Simulation summary

Compound & Symmetry & Case & expt. & Functional & Remark & Result \\
\hline
orthorhombic SnGe3(001) surface & Cmcm & H-terminated 6.3 Å slab & - & HSE06 hybrid DFT & - & calculated minimum direct energy gap 1.994 eV \\
SrSn3Te4 & P4/mmm & - & - & HSE06 + SOC & - & intrinsic S at T = 300 K (DOS scattering model) 198 μV K⁻¹; intrinsic S at T = 600 K (DOS scattering model) 46 μV K⁻¹ \\
rhombohedral CoAlO3 & R-3 & - & - & DFT (PBEsol) & - & lowest zone-centre optic mode frequency (negative when imaginary) 306.5 1/cm \\
6H-SiC & P63mc & - & formation enthalpy -65.2 kJ/mol (6H, 298 K) & r2SCAN meta-GGA & - & formation energy per atom -0.30 eV atom⁻¹ \\
trigonal Ba4TiSn3Si12O36 & P312 & - & - & r2SCAN meta-GGA & - & r2SCAN band gap without spin-orbit coupling 3.94 eV \\
orthorhombic Rb2AgBrF3 & Amm2 & - & - & r2SCAN meta-GGA & - & average Bader volume of Rb 26.7 Å3; average Bader volume of Ag 20.4 Å3; average Bader volume of Br 40.2 Å3; average Bader volume of F 16.2 Å3 \\
rock salt-structured KBr(110)/Ir(001) interface & - & - & - & r2SCAN+rVV10 with HSE06 band edges & - & barrier height ΦBn 2.19 eV \\
tetragonal MnNi2Ga3 & P4/mmm & - & - & PET-OMat-S (machine-learned potential) & - & elastic stiffness constant C44 82.47 GPa; VRH Poisson's ratio 0.339; longitudinal wave velocity of the polycrystalline aggregate 4.938 km/s; vt (polycrystal) 2.435 km/s; Debye temperature from elastic wave velocities 349.3 K \\
tetragonal HfTi2In & P4/mmm & - & - & r2SCAN meta-GGA & - & V/N 19.4 Å3/atom \\
cubic Cs2KTmF6 & Fm-3m & - & - & HSE06 hybrid DFT & 4f levels left out & calculated Eg 8.84 eV \\
TaN(100) (Fm-3m) on top of RbNdSe2(0001) (R-3m) & - & - & - & r2SCAN+rVV10 & this method failed a lab check: work of separation & work of separation (WoS) 0.24 J m⁻² \\
hexagonal BaSrNi4Sn2 & P-6m2 & - & - & r2SCAN meta-GGA & - & main component Vzz of the EFG tensor at Ba -17.5 ×10²¹ V/m²; asymmetry parameter of the electric field gradient at Ba 0.00; Ba quadrupolar coupling magnitude 99.7 MHz; highest Ba NQR frequency 49.8 MHz; main component Vzz of the EFG tensor at Sr -7.82 ×10²¹ V/m²; asymmetry parameter of the electric field gradient at Sr 0.00 \\